{"compound": "trigonal LaSc3(BO3)4", "method": "r2SCAN", "formation energy [eV atom⁻¹]": -3.19}